Computed values

When TiGeMoO₆ in P3̄1c, no. 163 is calculated with r²SCAN+U, the isochoric heat capacity (50 K) is 13.5 J/(mol K), the isochoric heat capacity (100 K) is 51.3 J/(mol K), the isochoric heat capacity (200 K) is 124.2 J/(mol K), the isochoric heat capacity (298 K) is 164.7 J/(mol K), the isochoric heat capacity (600 K) is 206.1 J/(mol K) and the isochoric heat capacity (1000 K) is 217.8 J/(mol K).
When the Ca-Zn-Ni compound Ca₂ZnNi₂ in C2/m, no. 12 is calculated with PBEsol+DMFT, the electronic heat capacity coefficient γ is 7.425 mJ/(mol K²).